Q: What does r²SCAN, of the electrons alone, at long wavelengths give for cadmium diiodide (CdI2) (space group R-3m)?
A: The optical birefringence is 0.180 and the index of refraction is 2.199.
Experiment gives CdI2 (phase not stated) a size of the birefringence of 0.2 (single crystal, at 650 nm, approximate, uniaxial negative) and a refractive index of 2.7 (at 600 nm).